Al₄Ge₃ (#58) by DFT (r2SCAN) -> magnetic moment per atom 0.00 Bohr magnetons per atom
Y₈NiAu₂ (#12) by DFT (r2SCAN) -> magnetic moment per atom 0.00 Bohr magnetons per atom
Y₅Co₅Al (#63) by DFT (r2SCAN) -> magnetic moment per atom 0.00 Bohr magnetons per atom
In₂V₂O₇ (#12) by EV93 -> magnetic moment per atom 0.18 Bohr magnetons per atom